First-principles data

- ScGa₃N₄ in Cm: r2SCAN ΔEf -0.90 eV per atom
- LaCu₅P₃ in Cmcm: r2SCAN real dielectric function ε1(633 nm) 13, imaginary permittivity ε″ at 633 nm 17